DFT results

With PBEsol+DMFT, we obtain for Co3Ru (P-6m2) an electronic specific heat coefficient C_el/T of 47.80 mJ/(mol K²).
Calculations on NbV2As (Cmcm) with PBEsol+DMFT yield an electronic specific heat coefficient C_el/T of 8.492 mJ/(mol K²).
With PBEsol+DMFT, we obtain for Zr2FeIr2CoAl2 (P-4m2, tetragonal) (with the lattice vectors of Ti2FeIr2CoAl2) an electronic specific heat coefficient C_el/T of 14.088 mJ/(mol K²).
Calculations on silver nickelate (AgNiO2) (C2/m, monoclinic) with PBEsol+DMFT yield an electronic specific heat coefficient C_el/T of 8.048 mJ/(mol K²).
With PBEsol+DMFT, we obtain for Ir2TiAl4 (R-3m) an electronic specific heat coefficient C_el/T of 5.964 mJ/(mol K²).
Calculations on the cobalt tin germanide Co8SnGe (C2/m, monoclinic) with PBEsol+DMFT yield an electronic specific heat coefficient C_el/T of 129.9 mJ/(mol K²).
Calculations on Fe6BSi2 (P-62m, hexagonal) (-1.5% (0001) biaxial strain) with PBEsol+DMFT yield an electronic specific heat coefficient C_el/T of 205.11 mJ/(mol K²).
With PBEsol+DMFT, we obtain for Hf3ZrTi2N6 (P4/mmm) an electronic specific heat coefficient C_el/T of 12.16 mJ/(mol K²).
Calculations on MoRh5 intermetallic (Cmmm, orthorhombic) with PBEsol+DMFT yield an electronic specific heat coefficient C_el/T of 13.398 mJ/(mol K²).
With PBEsol+DMFT, we obtain for ZrCrIr6 (P4/mmm) (on the lattice of TaCrIr6) an electronic specific heat coefficient C_el/T of 19.352 mJ/(mol K²).
Calculations on La2MoSTe4 (Pm, monoclinic) with PBEsol+DMFT yield an electronic specific heat coefficient C_el/T of 18.128 mJ/(mol K²).
With PBEsol+DMFT, we obtain for Ir2Co8NiPt intermetallic (C2, monoclinic) an electronic specific heat coefficient C_el/T of 130.3 mJ/(mol K²).